First-principles data

Crystal & Symmetry & Functional & Result \\
\hline
ZrH$_2$I$_6$ & C2/c & r2SCAN+rVV10 & conventional cell volume 1267 Å³; number of formula units Z 4; volume per atom 35.20 Å³ \\
ThIr$_2$Ge$_2$ & P4/nmm & r2SCAN meta-GGA & conventional cell volume (Z = 2) 183.5 Å³; volume per atom 18.35 Å³ \\